Computed values

Crystal	Symmetry	Method	Result
FeSc$_{4}$V$_{3}$O$_{16}$	P$\bar{4}$m2, tetragonal	r2SCAN+U	unit cell volume (24 atoms) 280.8 Å³
Y2ScNbO7	Cmcm	DFT (r2SCAN)	unit cell volume 554.8 Å³; number of formula units Z 4
K2La2Zr3SnO12	I4mm	r2SCAN+D3(BJ)-ATM	unit cell volume 553.5 Å³; number of atoms in the cell 40
In$_{3}$AlP$_{3}$As	Cm, monoclinic	HISS	unit cell volume 391.5 Å³; number of formula units Z 2